Calculated properties

r²SCAN+rVV10 run on triclinic C13H14BN3O (P1, #1) finished: conduction-band effective mass = 3.20 m₀
DFT-r2SCAN run on monoclinic SnAl2Sc8 (C2/m, #12) finished: scandium 3d density of states at the Fermi energy per eV per scandium atom = 0.68, aluminum 3p density of states at the Fermi energy per eV per aluminum atom = 0.19, tin 5s density of states at the Fermi energy per eV per tin atom = 0.011, tin 5p density of states at the Fermi energy per eV per tin atom = 0.11
PET-OMAD-S (machine-learned potential) run on cubic AlNiGe (F-43m, #216) finished: lowest Γ-point phonon frequency excluding acoustic modes (imaginary reported as negative) = 211.5 1/cm
DFT-r2SCAN run on monoclinic SnEuF7 (P21/c, #14) finished: distance to the convex hull = 0.0 meV/atom, cohesion energy = 4.59 eV/atom, mass density = 4.91 g/cm3, formation energy with SOC = -3.303 eV/atom
r²SCAN+rVV10 run on monoclinic NbS2Br2 (C2/m, #12) finished: second-order elastic constant C46 = -0.3 GPa
DFT-r2SCAN run on NiAgS4 (P2/c), neutral S-on-Ni antisite, 24-atom cell finished: average outward displacement of the defect's nearest neighbors = 0.169 Å, maximum displacement of a host atom from its unrelaxed position = 0.217 Å
DFT-r2SCAN run on rhombohedral PbLi8O6 (R-3, #148) finished: electron Fröhlich parameter αe = 2.56, electron polaron binding energy = 190 meV, polaron mass for electrons = 1.2 m₀, Fröhlich electron-phonon coupling parameter for holes = 5.77, average LO phonon energy = 72 meV
DFT-r2SCAN run on hexagonal Ni5Ge2 (P63cm, #185), interstitial B (remark: with the framework broken) finished: B–host binding energy for a single guest atom = -0.42 eV
DFT-r2SCAN run on monoclinic RuPtYBa3O9 (C2/m, #12), T/K = 300 finished: frequency ω at which the normalized cumulative κL of 100 nm grains reaches 50% = 59 1/cm, frequency ω at which the normalized cumulative κL of 100 nm grains reaches 90% = 235 1/cm
DFT-r2SCAN run on hexagonal Pt3Pa (P63/mmc, #194) (remark: metallic, and in good metals electrons carry most of the heat) finished: κe (Wiedemann–Franz, 300 K) = 28 W/m·K, Pugh's ratio B/G = 3.57, longitudinal wave speed cL = 4.00 km/s, transverse speed of sound = 1.81 km/s, Debye sound velocity vD = 2.04 km/s, Debye temp. = 232 K, theoretical minimum κL = 0.62 W/m·K
DFT-r2SCAN run on cubic GaSi23 (Pm-3n, #223), T/K = 600 finished: phonon frequency below which 50% of the heat is carried = 117 1/cm, phonon frequency below which 90% of the heat is carried = 250 1/cm
r²SCAN+U run on Co3TiO8 (P63mc) finished: magnetic moment per atom = 0.00 μB/atom
DFT-r2SCAN run on CuCd2(AsO4)2 (P-1) finished: magnetic moment per atom = 0.00 μB/atom
DFT-r2SCAN run on tetragonal Ga3Ni4Ba2Si (P-4m2, #115) finished: Drude plasma frequency = 4.05 eV, RMS Fermi velocity = 4.51 ×10⁵ m/s, bulk resistivity × electron mean free path = 14.2 ×10⁻¹⁶ Ω m², lowest plasma frequency ωp = 2.38 eV, ωp,max = 4.66 eV, ρλ product along the best axis = 10.8 ×10⁻¹⁶ Ω m²
r²SCAN + SOC run on orthorhombic Co6GeB2 (Immm, #71) finished: spin magnetization μ₀M = 0.98 T
DFT-r2SCAN run on hexagonal InGe3N3 (P63/m, #176) finished: atomic volume = 17.5 A^3/atom
DFT-r2SCAN run on orthorhombic ZrPTe (Immm, #71) finished: second-order elastic constant C44 = 34.6 GPa, second-order elastic constant C55 = 87.7 GPa, second-order elastic constant C66 = 37.3 GPa
DFT-r2SCAN run on Na2FeSe2 (Ibam) finished: Curie–Weiss θ = 1400 K
DFT-r2SCAN run on monoclinic NpRh2Li3Se6 (C2/m, #12) finished: magnetic moment per atom = 0.00 μB/atom
r²SCAN+rVV10 run on trigonal Mo2Se3S (P3m1, #156), neutral S-site vacancy, S-rich limit finished: formation enthalpy = 3.43 eV
MS2 run on La3Ni (Pnma) finished: atomic volume = 29.1 A^3/atom
rVV10 run on L12 Pt3Cr (Pm-3m, #221) finished: N(E) within ~0.4 eV of EF = 1.104 states/eV per atom, spin polarisation near the Fermi level = 59.79 %, highest spin moment of any atom = 2.704 μ_B; vs measured: ordered moment 2.22 μB (for Cr, 300 K, ordered alloy)
vdW-DF2 run on GaAl2NP2 (Imm2), at 3 GPa finished: atomic volume = 17.4 A^3/atom
DFT-r2SCAN run on rhombohedral Cu3YSe3 (R-3, #148) finished: second-order elastic constant C11 = 117 GPa, second-order elastic constant C12 = 44.0 GPa, second-order elastic constant C13 = 39.5 GPa, second-order elastic constant C33 = 125 GPa, second-order elastic constant C44 = 16.2 GPa, second-order elastic constant C14 = 1.4 GPa